Within r²SCAN+rVV10, glassy (HfO2)0.59(TiO2)0.41 (remark: a learned potential made the glass) is found to have an average BEC of Hf of 5.22 e, an average BEC of O of -2.55 e and an average BEC of Ti of 4.89 e.
monoclinic Fe3Ba4Se10(011) (P2_1/c, No. 14) (terminated by Se over Ba and Se) was studied in r²SCAN+rVV10, where its local magnetic moment of the topmost Fe atoms equals 3.53 μ_B.
Within r²SCAN+U, Mg14AlCrO16 (Pmmm) is found to have a magnetic moment of 0.0 Bohr magnetons per atom.
hexagonal Ni3Co (P6_3/mmc, No. 194) was studied in r2SCAN, where its G equals 80 GPa.
spinel zinc thiochromite was studied in B3LYP, where its calculated band-gap energy equals 2.1 eV.
trigonal MnLi2O2 (P-3m1, No. 164) was studied in r²SCAN+U, where its m*_DOS (electrons) equals 0.50 m₀, its effective density of states in the conduction band at room temperature equals 8.9e+18 per cm³, its ΔE to next CB (same spin) equals 0.91 eV, its effective mass of holes equals 6.6 m₀, its hole density-of-states effective mass equals 7.9 m₀ and its VB effective density of states at room temperature equals 5.6e+20 per cm³.
rhombohedral Ba2BN2Cl (R-3m, No. 166) was studied in r2SCAN, where its electron effective mass m* equals 0.46 m₀.
hexagonal Bi3Au3Ba(0001) (P6_3/m, No. 176) (9.6 Å slab) was studied in r2SCAN, where its density of states N(E) averaged over approximately EF ± 0.2 eV equals 0.359 states/eV per atom.